Within r²SCAN+rVV10, HgBe2In2I6 in P-1, triclinic is found to have an I 5p-band center vs. VBM (occupied states) of -2.63 eV.
A slab cut parallel to the (11-20) plane of La2NiCuO6 (with a thickness of about 11 Å) was studied in HSE06, where its work function Φ equals 5.82 eV.
Within r2SCAN, LaMgPt2Al in I-4m2 is found to have a reflectance trough wavelength of 450 nm and a R_min at the reflectivity dip of 36 %.
Substitutional Ta on the Th site in ThNF in R-3m, rhombohedral (substitution level 1/8) was studied in r2SCAN, where its net spin magnetisation per cell equals 1 μ_B and its largest local spin magnetic moment μ_spin equals 0.043 μ_B.
CaMn2As2 in P-3m1, trigonal was studied in r2SCAN, where its m*_DOS (electrons) equals 2.9 m_e, its Nc at 300 K equals 1.3e+20 cm⁻³, its energy of the next same-spin conduction band above the lowest conduction band equals 0.83 eV, its hole effective mass mh* equals 0.46 m_e, its hole density-of-states effective mass equals 0.88 m_e and its effective density of states in the valence band at 300 K equals 2.1e+19 cm⁻³.
La6Ag3Ga in P2_1/m, monoclinic was studied in r2SCAN, where its ρλ along the worst axis equals 51.8 ×10⁻¹⁶ Ω m².
cubic BaSnO3 in Pm-3m was studied in r²SCAN+rVV10, where its D_calc equals 7.21 g cm⁻³, its signed distance to the hull of all other phases (positive above) equals -40 meV/atom and its cohesive energy equals 5.37 eV per atom. In experiments on it, the density is 7.24 g/cm³ (cubic, 298 K).
La2PtCuSi4 in Amm2, orthorhombic was studied in r2SCAN, where its reflectance at 450 nm equals 47 %, its reflectance at 550 nm equals 51 %, its reflectance at 633 nm equals 52 % and its reflectance at 650 nm equals 53 %.
Within HSE06, SrCa2PN in P4/mmm, tetragonal is found to have a computed direct gap Eg^dir of 1.17 eV and a computed fundamental gap including spin–orbit effects of 1.17 eV.
La2Pd3AuAl4 in P-4m2, tetragonal was studied in r2SCAN, where its La 5d PDOS per atom integrated over occupied states equals 2.1, its centre of gravity of the occupied La 5d states with respect to the Fermi energy equals -2.27 eV, its La 4f PDOS per atom integrated over occupied states equals 0.1, its centre of gravity of the occupied La 4f states with respect to the Fermi energy equals -1.87 eV, its Pd 4d PDOS per atom integrated over occupied states equals 9.3 and its centre of gravity of the occupied Pd 4d states with respect to the Fermi energy equals -3.56 eV.
Within r2SCAN, the In14Hf7Zr13N30 (001) surface in Pm, monoclinic (remark: on the first side of (001), next to In) is found to have a DFT-r2SCAN reaction barrier for H2O dissociation starting from the free molecule and clean surface of 1.56 eV, a DFT-r2SCAN reaction barrier for H2O dissociation from the adsorbed molecular precursor of 1.66 eV, an ETS(H2O dissociation, r²SCAN) of 1.56 eV and an EFS(H2O dissociation, adjacent fragments, r²SCAN) of 1.08 eV.
CsRbTeSe in P3m1, trigonal was studied in r²SCAN+rVV10, where its m*_DOS (electrons) equals 0.63 m_e, its Nc at 300 K equals 1.3e+19 cm⁻³, its energy distance from the lowest conduction band to the next equals 2.44 eV, its hole effective mass mh* equals 2.1 m_e, its hole density-of-states effective mass equals 6.0 m_e and its effective density of states in the valence band at 300 K equals 3.7e+20 cm⁻³.
CrFe2I6 in C2/m, monoclinic was studied in BEEF-vdW, where its near-Fermi-level density of states (DOS, window half-width ≈ 0.2 eV) equals 0.426 states/eV per atom, its DOS spin polarization near EF equals 39.39 % and its largest local spin magnetic moment μ_spin equals 3.541 μ_B.
the TiVN (100) surface in P4/nmm, tetragonal (film thickness 6.0 Å) was studied in BEEF-vdW, where its work function Φ equals 3.65 eV.
Within r²SCAN+U, Li2W(PO4)2 in P2_1/c, monoclinic is found to have a site-averaged W spin moment (incl. induced contributions) of 2 μ_B.
Within r2SCAN, YPd4In2Ga in R-3m is found to have a reflectance trough wavelength of 400 nm and a R_min at the reflectivity dip of 40 %.
AgMnBr3 in C2/m, monoclinic was studied in r²SCAN+U+rVV10, where its computed direct gap Eg^dir equals 2.73 eV.
a tetragonal Pb2ZrTiO6(110) [perovskite (100)]/cubic LiF(100) stack was studied in r²SCAN+rVV10, where its work of separation equals 1.21 J/m2 and its shortest interatomic distance across the interface equals 2.11 Å.
Within r2SCAN, Ti6NbIn in Pm-3, cubic is found to have an absolute value of the nuclear quadrupole coupling constant of niobium of 6.68 MHz, a highest Nb NQR frequency of 1.11 MHz, a Vzz(In) of -0.62 ×10²¹ V/m², an asymmetry parameter η of the In EFG tensor of 0.00, an absolute value of the nuclear quadrupole coupling constant of indium of 11.5 MHz and a highest In NQR frequency of 1.92 MHz.
Within r2SCAN, Ga4B6O15 in R3, rhombohedral is found to have a phonon contribution to the Helmholtz free energy (T = 50 K) of 109 meV/atom, a phonon contribution to the Helmholtz free energy (T = 100 K) of 108 meV/atom, a phonon contribution to the Helmholtz free energy (T = 200 K) of 103 meV/atom, a phonon contribution to the Helmholtz free energy (T = 298 K) of 93 meV/atom, a phonon contribution to the Helmholtz free energy (T = 600 K) of 32 meV/atom and a phonon contribution to the Helmholtz free energy (T = 1000 K) of -96 meV/atom.
Within PBEsol, Sc2Au3In2 in R-3m, rhombohedral (in the Sc2Rh3In2 lattice) is found to have a near-Fermi-level density of states (DOS, window half-width ≈ 0.2 eV) of 0.546 states/eV per atom.
A pair of Mn_Pt and Pt_Mn antisite defects in L12 MnPt3 (charge: 0) was studied in r2SCAN, where its energy required to interchange two atoms on nearby lattice sites equals 1.21 eV.
OsSe2 in Pa-3, cubic was studied in r²SCAN+D4, where its computed bandgap equals 0.00 eV.
Within r2SCAN, Zr4CuAs in I422, tetragonal is found to have a cell volume per atom of 19.5 Å^3/atom.
Within MS-PBEl, HfZrS2Te2 in C2/m, monoclinic is found to have a near-Fermi-level density of states (DOS, window half-width ≈ 0.2 eV) of 0.124 states/eV per atom.
Within r2SCAN, MgSc2O in R3m, rhombohedral is found to have a lowest Γ-point phonon frequency excluding acoustic modes (imaginary reported as negative) of 114.0 cm⁻¹.
Within r²SCAN+rVV10, C12H8CuN2O4 in C2/c, monoclinic is found to have an E_above_hull of 231 meV/atom, a cohesive energy of 5.32 eV per atom and a D_calc of 1.99 g cm⁻³.
Within r²SCAN+U, scaled to measurement, CaZn2F6 in Pbcn, orthorhombic (ion: Mn2+) is found to have a photoluminescence (PL) emission energy of divalent manganese from r2SCAN with a Hubbard U correction of 2.253 eV.
O on N's site in wurtzite AlN in P63mc was studied in HSE06, where its total magnetic moment in charge state +1 equals 0 μ_B and its total magnetic moment in charge state -1 equals 0 μ_B.
Pb2Cd2S3Se in R-3m, rhombohedral was studied in r2SCAN, where its lattice constant a equals 4.061 Å, its c equals 40.16 Å, its D_calc equals 7.072 g cm⁻³ and its mean nearest-neighbour distance equals 2.849 Å.
Mn2VSn in Fm-3m, cubic was studied in r2SCAN, where its Drude plasma energy ħΩ_p equals 2.90 eV, its Fermi-surface rms average of vF equals 5.32 ×10⁵ m/s, its product of electrical resistivity ρ and carrier mean free path λ equals 32.4 ×10⁻¹⁶ Ω m² and its spin polarisation of the current equals 98 %.
HgGa2S2 in P-6m2, hexagonal was studied in HSE06, where its computed bandgap equals 1.56 eV.